Task: estimate the OFR2 result for AlSnS2 in R-3m.
Answer: conventional cell volume (hexagonal axes) 250.1 Å³ and number of atoms in the cell 12

Q: What does PBE give for hexagonal La2O3 in P-3m1?
A: The conventional cell volume is 83.01 Å³ and the number of formula units Z is 1.

Q: What does PBE give for Ba2GaSbO6 in P4/mmm?
A: The conventional cell volume (10 atoms) is 137.6 Å³.

Q: What does r2SCAN give for Ra2BaMoO6 in I4/m?
A: The conventional cell volume is 348.2 Å³ and the number of formula units Z is 2.